DFT results

cubic Ge6 Lu4 Rh7 (Im-3m, #229) | r²SCAN | plasma frequency: 2.86 eV | √⟨v_F²⟩: 3.42 ×10⁵ m/s | λ × ρ0: 22.5 ×10⁻¹⁶ Ω m²
tetragonal Ba1 Cu4 S4 (I4/m, #87) | r²SCAN | plasma frequency: 2.42 eV | √⟨v_F²⟩: 2.84 ×10⁵ m/s | λ × ρ0: 25.2 ×10⁻¹⁶ Ω m² | min. plasma freq.: 1.93 eV | max. plasma freq.: 3.18 eV | product of bulk resistivity and mean free path (ρ0λ) along the optimal axis: 13.7 ×10⁻¹⁶ Ω m²
rhombohedral Co12 Mn5 Y2 (R-3m, #166) | r²SCAN | plasma frequency: 2.91 eV | √⟨v_F²⟩: 3.26 ×10⁵ m/s | λ × ρ0: 24.5 ×10⁻¹⁶ Ω m² | min. plasma freq.: 2.79 eV | max. plasma freq.: 3.15 eV | product of bulk resistivity and mean free path (ρ0λ) along the optimal axis: 21.4 ×10⁻¹⁶ Ω m²
tetragonal In1 Ti1 Zn2 (P4/mmm, #123) | r²SCAN | plasma frequency: 4.45 eV | √⟨v_F²⟩: 5.41 ×10⁵ m/s | λ × ρ0: 15.3 ×10⁻¹⁶ Ω m² | min. plasma freq.: 4.40 eV | max. plasma freq.: 4.57 eV | product of bulk resistivity and mean free path (ρ0λ) along the optimal axis: 13.8 ×10⁻¹⁶ Ω m²
tetragonal Au1 In2 La1 (I4/mmm, #139) | r²SCAN | plasma frequency: 4.43 eV | √⟨v_F²⟩: 6.60 ×10⁵ m/s | λ × ρ0: 17.9 ×10⁻¹⁶ Ω m² | min. plasma freq.: 3.74 eV | max. plasma freq.: 4.74 eV | product of bulk resistivity and mean free path (ρ0λ) along the optimal axis: 15.8 ×10⁻¹⁶ Ω m²
Ta3Pt2N (P4132) | r²SCAN | plasma frequency: 2.17 eV | √⟨v_F²⟩: 2.13 ×10⁵ m/s | λ × ρ0: 24.6 ×10⁻¹⁶ Ω m²
tetragonal Cu1 Pd1 Sb2 Sr1 (I-4m2, #119) | r²SCAN | plasma frequency: 4.24 eV | √⟨v_F²⟩: 7.96 ×10⁵ m/s | λ × ρ0: 22.2 ×10⁻¹⁶ Ω m² | min. plasma freq.: 4.07 eV | max. plasma freq.: 4.32 eV | product of bulk resistivity and mean free path (ρ0λ) along the optimal axis: 21.7 ×10⁻¹⁶ Ω m²
monoclinic Au3 Ga1 Sn1 (C2/m, #12) | r²SCAN | plasma frequency: 5.75 eV | √⟨v_F²⟩: 8.94 ×10⁵ m/s | λ × ρ0: 14.2 ×10⁻¹⁶ Ω m² | min. plasma freq.: 5.35 eV | max. plasma freq.: 6.21 eV | product of bulk resistivity and mean free path (ρ0λ) along the optimal axis: 12.7 ×10⁻¹⁶ Ω m²